First-principles data

* BeIr2Ru2Si2 (space group Pnma): PBEsol density 12.65 g/cm^3, energy above the convex hull of competing phases 65 meV per atom, density of states at the Fermi energy 0.35 per eV per atom